Computed values

| formula | symmetry | case | functional | strain normal to the (001) plane [%] |
|---|---|---|---|---|
| Hf4TaW3Si4 | I-42m | -1.5% biaxial strain in the (001) plane | PBEsol | 0.806 |
| dihafnium silicide | I4/mcm | ε_biax = +2.4% in the (001) plane | r2SCAN | -1.183 |
| scheelite scandium orthovanadate | - | ε_biax = +1.5% in the (001) plane | r2SCAN | -1.361 |
| Co1 Nb1 Se2 | P-4m2 | ε_biax = +3.6% in the (001) plane | rVV10 | -3.307 |